## Ir₅Cr in P6̄2m
TM results
mean density of states in a window of roughly ±0.2 eV centred on E_F: 0.815 states/eV per atom

## RbCd₄P₂Bi in R3̄m
r2SCAN+rVV10 results
mean density of states in a window of roughly ±0.2 eV centred on E_F: 0.097 states/eV per atom

## Sn₅AuP₄ (100) surface in I4/mmm, 5.9 Å film
GGA-PBEsol results
remark: doubtful
mean density of states in a window of roughly ±0.2 eV centred on E_F: 0.421 states/eV per atom

## Sc2Sn in P63/mmc, on the lattice of Ti2Sn
MS0 results
mean density of states in a window of roughly ±0.2 eV centred on E_F: 1.176 states/eV per atom